Mn2Sr2OSe2F2 in I4/mmm, tetragonal by r2SCANh -> electronic band gap (r2SCANh hybrid meta-GGA) 2.48 eV, E_g,dir − E_g (r2SCANh) 0.58 eV
TiGeN2O in Cc, monoclinic by GGA-PBEsol -> V/N 15.4 Å3/atom